Task: estimate the r2SCAN result for wurtzite LiBr (P63mc).
Answer: E$_{f}$ -1.7 eV per atom
In the lab, LiBr (Fm-3m) shows a formation enthalpy of -83.7 kcal/mol (single crystal, 298 K).

Task: estimate the r2SCAN+U result for FeLiSi$_{2}$O$_{6}$ (C2, monoclinic).
Answer: maximum local magnetic moment 3.83 μB, spontaneous magnetization 0.00 T and ferromagnetic stabilization energy relative to the lowest competing magnetic order -3 meV per magnetic atom

Task: estimate the r2SCAN result for M′-type samarium orthotantalate.
Answer: average volume per atom 13 Å³/atom

Q: What does r2SCAN give for PtIrCa$_{2}$N (P4/mmm, tetragonal)?
A: The Ir 5d orbital occupancy per atom is 7.7, the centre of gravity of the occupied Ir 5d states with respect to the Fermi energy is -2.85 eV, the Pt 5d orbital occupancy per atom is 9.5, the centre of gravity of the occupied Pt 5d states with respect to the Fermi energy is -1.94 eV, the N 2p orbital occupancy per atom is 4.3 and the centre of gravity of the occupied N 2p states with respect to the Fermi energy is -5.28 eV.